Computed values

compound, symmetry, system, method, remark, result
As6 Ni1 Ru1, C2/m, -, r2SCAN, -, average volume per atom 18.5 Å3/atom
Sc5Sb3S, P63/mcm, -, r2SCAN, -, first-neighbor distance r(Sc–S) 2.61 Å; first-neighbor distance r(Sc–Sb) 2.95 Å
S1 Se3 Ta4 Ti4, I4mm, -, rVV10, -, lowest zone-center optical phonon frequency (negative if imaginary) 71.52 1/cm
HfZr4TiSi4, P4/m, (121) surface, the study of adsorption in HSE06+D4 (starting from r2SCAN's structures), -, "H* adsorption energy ΔE_ads (hybrid DFT, HSE06+D4) -1.43 eV; HSE06-D4 adsorption energy of OH -2.54 eV; ΔΔE_ads(H − OH) with the D4-corrected HSE06 hybrid functional 1.11 eV"
monolayer BiOCl on IrO2(110), -, -, r2SCAN+rVV10, the sheet didn't stay whole, energy per unit area to separate the interface into unrelaxed slabs 0.838 J/m²; monolayer–substrate separation 1.72 Å; work function Φ of the contact 5.98 eV; shift of the vacuum level caused by the 2D overlayer -1.04 eV
V2Mn5Co2Ga3, Immm, -, r2SCAN, -, magnetic moment per atom 0.19 μ_B/atom
Ni1 Pt1 Sr1, Imma, -, HSE06, without LO-TO splitting, maximum zone-center phonon frequency (no LO-TO splitting) 192 1/cm
Mg1 O3 V1, Cmcm, 300 K, r2SCAN+U, -, "phonon thermal conductivity along the a axis 14 W/m·K; lattice thermal conductivity κ_l in the b direction 10 W/m·K; κ_L,c 14 W/m·K"
Sr2Pd4ZnSn3, P-4m2, -, r2SCAN, -, number of 4d electrons per palladium atom in filled states 9.4; E_F-referenced center of mass of the occupied Pd 4d partial DOS -3.22 eV; number of 3d electrons per zinc atom in filled states 10; E_F-referenced center of mass of the occupied Zn 3d partial DOS -7.32 eV; number of 5s electrons per tin atom in filled states 1.5; E_F-referenced center of mass of the occupied Sn 5s partial DOS -7.58 eV
Fe2 O12 Se4 Sr1, P2/m, -, HSE06, -, computed electronic band gap 3.48 eV
Ge3 Y4, I-43d, -, r2SCAN+rVV10, -, rigidity modulus 48 GPa; tensile modulus 118 GPa
Ca2Ni(OH)6, P21/c, -, "HSE06, on the structure from r2SCAN+U", -, high-frequency dielectric constant 2.92
Ge1 Hf1 Ir1 Li1, F-43m, -, PBEsol, -, lowest zone-center optical phonon frequency (negative if imaginary) 164.6 1/cm; average electronic part of the relative permittivity 16.81; n_∞ (orientational average) 4.100; double refraction (n_e − n_o) 0.000
C19H12O2S, P-1, -, r2SCAN+rVV10 shifted to the HSE06 gap, -, "computed absorption threshold measured from the band-gap energy 0.01 eV; lowest photon energy with direct absorption coefficient α_dir ≥ 10 μm⁻¹ 2.07 eV; ideal solar cell efficiency η (thickness L = 0.5 μm, direct absorption) 22.9 %"
Ga1 O6 Sb1 Sr2, I4/m, n-type conduction, HSE06 + spin-orbit coupling, -, peak relaxation-time-normalized power factor at room temperature 2.2 ×10¹⁰ W/(m K² s); peak relaxation-time-normalized power factor at 600 K 6.2 ×10¹⁰ W/(m K² s); peak relaxation-time-normalized power factor at 900 K 11 ×10¹⁰ W/(m K² s)
Al2 N1 Ti6, I4/mmm, -, r2SCAN, -, magnetic moment per atom 0.08 μ_B/atom
InP(110) covered by MgH2(110), -, -, r2SCAN+rVV10, -, interface separation energy 0.474 J/m²; minimum interfacial distance 1.44 Å; interfacial dipole shift -0.539 eV
K3NbSeTe3, R3m, -, r2SCAN, -, length of lattice vector a 12.20 Å; unit-cell edge length c 7.076 Å
AgIn5S8, P-42m, at 600 K, r2SCAN+rVV10, -, "phonon thermal conductivity along the a axis 1.3 W/m·K; lattice thermal conductivity κ_l in the b direction 1.3 W/m·K; κ_L,c 0.53 W/m·K"
amorphous Si29Bi20Ti20Te31 oxide, -, -, r2SCAN with HSE06's shift, a learned potential made the glass, computed Tauc band gap 3.863 eV; refractive index at 633 nm 2.006
KTbS2, R-3m, electrons, r2SCAN + spin-orbit coupling, -, Seebeck coefficient at 600 K and a carrier concentration of 1e+18 cm⁻³ -627 uV/K; Seebeck coefficient at 600 K and a carrier concentration of 1e+19 cm⁻³ -429 uV/K; Seebeck coefficient at 600 K and a carrier concentration of 1e+20 cm⁻³ -237 uV/K; Seebeck coefficient at 600 K and a carrier concentration of 1e+21 cm⁻³ -84 uV/K
silver tetracyanoborate (AgBC4N4), P-43m, -, r2SCAN, -, lowest zone-center optical phonon frequency (negative if imaginary) 38.13 1/cm; average electronic part of the relative permittivity 2.436; n_∞ (orientational average) 1.561; double refraction (n_e − n_o) 0.000
Fe2 K1 La1 O6, P4/mmm, "neutral point defect La_K, 40-atom simulation cell", PBEsol, doubtful, net magnetic moment of the simulation cell (spin only) 26.09 Bohr magnetons
BaCaMgP2, Cmc21, at 600 K, r2SCAN+rVV10, -, phonon frequency below which 50% of the heat is carried for a grain size of 100 nm 58 1/cm; phonon frequency below which 90% of the heat is carried for a grain size of 100 nm 220 1/cm
zirconium monoboride (ZrB), Cmcm, -, BEEF-vdW, -, average volume per atom 13.5 Å3/atom
F6 Mn1 W1, R-3, -, r2SCAN+U, -, E_f -2.81 eV atom⁻¹
Hg3 S2 Te1, Cc, mobile holes (h⁺), r2SCAN + spin-orbit coupling, "The undoped crystal's own electrons and holes change the coefficient by 10 μV/K or more up to 10¹⁹ per cm³ at 300 K, up to 10²⁰ at 600 K and up to 10²⁰ at 900 K, and the second set's often at heavier doping and lower temperature too. Those values, of which some even have their sign reversed, hang on the gap, and on giving electrons and holes the same relaxation time. r2SCAN usually makes a gap too narrow", Seebeck coefficient at room temperature and a carrier concentration of 1e+18 cm⁻³ -51 uV/K; Seebeck coefficient at room temperature and a carrier concentration of 1e+19 cm⁻³ 114 uV/K; Seebeck coefficient at room temperature and a carrier concentration of 1e+20 cm⁻³ 123 uV/K; Seebeck coefficient at room temperature and a carrier concentration of 1e+21 cm⁻³ 50 uV/K
Ba2 Ca4 Ge1 O14 Si3, Pm, -, MACE-MPA-0 (machine-learned potential), -, lowest zone-center optical phonon frequency (negative if imaginary) 28.60 1/cm
Cu1 Zn15 Zr16, Fm-3m, -, PBEsol, -, N(E) within ~0.4 eV of E_F 0.602 states/eV per atom
Cd2 Se3 Zn1, Imm2, -, r2SCAN+rVV10, -, rate of change of the band gap with pressure 43.2 meV/GPa; computed band gap volume deformation potential -2.51 eV; computed logarithmic volume derivative of the minimum direct bandgap -2.51 eV; B 58.1 GPa
Al1 Ga3 P3 Sb1, Amm2, -, r2SCAN, -, E_f -0.41 eV atom⁻¹
Ca1 Mg1 Sc2, P4mm, -, r2SCAN, -, rigidity modulus 20.4 GPa; tensile modulus 52.0 GPa; Poisson's ratio 0.27; crystallographic density D_x 2.30 g cm⁻³; B 38.2 GPa; universal elastic anisotropy index 3.2